formula & symmetry & method & remark & result \\
\hline
GaAl₅P₃Bi₃ & #25 & r²SCAN & - & volume of the unit cell 306.5 Å³; number of formula units Z 1; volume per atom 25.54 Å³ \\
ordered LiSn₀.₅Ge₀.₅SeS & #42 & HSE06 & - & volume of the unit cell (32 atoms) 732.9 Å³ \\
C₂₈H₂₄N₂O₄S₄ & #2 & HSE06+D3(BJ) & doubtful: the cell isn't fully relaxed & volume of the unit cell 634.3 Å³; number of formula units Z 1 \\
D019 V₃Sn & - & r²SCAN & - & volume of the unit cell (Z = 2) 122.9 Å³; volume per atom 15.37 Å³ \\
Lu₄Zr₃O₁₂ & #2 & r2SCAN+rVV10 & - & volume of the unit cell (19 atoms) 241.3 Å³ \\
Cs₂Mg₃SiAs₄ & #21 & PET-OMat-S (machine-learned potential) & - & volume of the unit cell 586.4 Å³; number of formula units Z 2; volume per atom 29.32 Å³ \\
carborundum (SiC) & #187 & r²SCAN & - & volume of the unit cell 17.99 Å³; number of atoms in the cell 2 \\
InAl3Ga2Se5S & Cm & rev-vdW-DF2 & - & volume of the unit cell 605.8 Å³; number of formula units Z 2 \\
CuPN₂ & #122 & HSE06 & - & volume of the unit cell 153.6 Å³; number of formula units Z 4; volume per atom 9.600 Å³ \\
Mg(ClO2)2 & Ccce & r2SCAN+rVV10 & - & volume of the unit cell (28 atoms) 357.0 Å³ \\
tungsten diphosphide (WP₂) & #36 & r2SCAN+SOC & - & volume of the unit cell (12 atoms) 177.4 Å³ \\
Li₅BiO₅ & #12 & r²SCAN & - & volume of the unit cell (Z = 2) 230.9 Å³; volume per atom 10.50 Å³ \\
BaCu₂SiP₃ & #131 & r²SCAN & - & volume of the unit cell 270.9 Å³; number of atoms in the cell 14; volume per atom 19.35 Å³ \\
Li₅AuBi₂ & #122 & r2SCAN+rVV10 & - & volume of the unit cell 595.2 Å³; number of atoms in the cell 32; volume per atom 18.60 Å³ \\
LaBiGa2O6 & P-3m1 & r²SCAN & - & volume of the unit cell (Z = 1) 138.2 Å³ \\
TiAuTl₂ & #123 & LDA & - & volume of the unit cell (4 atoms) 77.55 Å³; volume per atom 19.39 Å³ \\
SrFeZn₂H₈ & #164 & r²SCAN & - & volume of the unit cell (12 atoms) 105.1 Å³ \\
Pt₂CuAl₂ & #156 & EAM (force field) & - & volume of the unit cell 77.41 Å³; number of formula units Z 1 \\
ordered CsSnBr₀.₂₅Cl₂.₇₅ & #6 & Hartree-Fock & - & volume of the unit cell (20 atoms) 785.3 Å³ \\
BaCuSi2O6 & I41/acd & r²SCAN & - & volume of the unit cell (160 atoms) 2242 Å³; volume per atom 14.01 Å³ \\
Al₂InGaO₆ & #187 & SevenNet-0+D3(BJ) (machine-learned potential) & - & volume of the unit cell 109.9 Å³; number of formula units Z 1 \\
HgIn₂PaBr₆ & #5 & r2SCAN+rVV10 & - & volume of the unit cell 647.8 Å³; number of formula units Z 2 \\
SnSSe & P63mc & r2SCAN+D3(BJ) & - & volume of the unit cell 147.3 Å³; number of atoms in the cell 6; volume per atom 24.55 Å³ \\
HfAl2 & P6/mmm & HSE06 & - & volume of the unit cell 52.58 Å³; number of formula units Z 1 \\
Sr₄SO₃ & #215 & B1WC & - & volume of the unit cell (8 atoms) 193.5 Å³ \\
ZnMnSe₂ & #31 & HSE06 & - & volume of the unit cell 196.0 Å³; number of formula units Z 2; volume per atom 24.50 Å³ \\
YAlSe3 & Pm & r2SCAN+rVV10 & - & volume of the unit cell 274.6 Å³; number of formula units Z 2; volume per atom 27.46 Å³ \\
ordered LuW₀.₅Mo₀.₅ & #99 & PBEsol & - & volume of the unit cell 82.98 Å³; number of atoms in the cell 4 \\
tungsten monoboride (WB) & #187 & r²SCAN & - & volume of the unit cell 22.84 Å³; number of atoms in the cell 2 \\
Ca₃RhPd & #69 & r²SCAN & - & volume of the unit cell 964.0 Å³; number of formula units Z 8 \\
Mo₆Ni₃IrN₂ & #4 & r²SCAN & - & volume of the unit cell (24 atoms) 295.2 Å³ \\
stannous telluride (SnTe) & #166 & r2SCAN+rVV10 & - & volume of the unit cell (hexagonal axes, Z = 6) 403.7 Å³ \\